DFT results

Zr2TiSiO8 in C222 by DFT (PBEsol) (remark: doubtful: two programs disagree under PBEsol) -> min. optical phonon freq. at Γ (imag. as negative) -64.79 1/cm
RbTl2CdF5 in Immm by HSE06 hybrid DFT -> computed energy band gap 4.47 eV